Simulation summary

La2AlTe (space group C2/m), temperature: 300
functional: r2SCAN meta-GGA
remark: without scattering by electrons or spins; metallic, and in good metals electrons carry most of the heat; the lattice part leaves out scattering by electrons, so may be too high
lattice thermal conductivity in r2SCAN at 300 K in the best direction: 1.37 W/(m K)
mean lattice thermal conductivity with one isotope of each element at 300 K by the Boltzmann equation in r2SCAN: 1.29 W/(m K)
lattice thermal conductivity along a at 300 K by the Boltzmann equation in r2SCAN: 1.25 W/(m K)
lattice thermal conductivity along b at 300 K by the Boltzmann equation in r2SCAN: 1.26 W/(m K)
lattice thermal conductivity along c at 300 K by the Boltzmann equation in r2SCAN: 1.35 W/(m K)